YScPt4Al2 (P-6m2) was studied in r²SCAN, where its energy above the ground-state hull equals 23 meV atom⁻¹, its cohesion energy equals 6.01 eV per atom, its DOS at EF equals 0.49 per eV per atom, its γ_band equals 9.20 mJ/(mol K²), its density equals 11.28 g/cm^3 and its SOC-corrected formation energy equals -1.227 eV per atom. CrIrSe4 (P21/c) was studied in r²SCAN, where its energy above the ground-state hull equals 124 meV atom⁻¹, its cohesion energy equals 3.89 eV per atom, its DOS at EF equals 0.39 per eV per atom, its γ_band equals 5.52 mJ/(mol K²), its density equals 8.41 g/cm^3 and its SOC-corrected formation energy equals -0.435 eV per atom.